DFT results

BaCoN (space group Pnma) was studied in the learned potential PET-OMATPES, at its own relaxed structure and not DFT's, where its equilibrium volume predicted by a machine-learned interatomic potential equals 20.58 A^3/atom, its MLIP formation energy (MLIP-relaxed structures) equals -0.569 eV atom⁻¹ and its formation energy with respect to competing phases, with relaxations and energies from the same ML interatomic potential equals -51 meV atom⁻¹.

Sr7Sc2O10 (space group C2/m) was studied in the learned potential PET-MAD, at its own relaxed structure and not DFT's, where its equilibrium volume predicted by a machine-learned interatomic potential equals 16.96 A^3/atom, its MLIP formation energy (MLIP-relaxed structures) equals -3.126 eV atom⁻¹ and its formation energy with respect to competing phases, with relaxations and energies from the same ML interatomic potential equals 118 meV atom⁻¹.

Within the learned potential PET-MAD, at its own relaxed structure and not DFT's, Ga9 O8 (space group C2/m, No. 12) is found to have an equilibrium volume predicted by a machine-learned interatomic potential of 12.68 A^3/atom, a MLIP formation energy (MLIP-relaxed structures) of -1.523 eV atom⁻¹ and a formation energy with respect to competing phases, with relaxations and energies from the same ML interatomic potential of 119 meV atom⁻¹.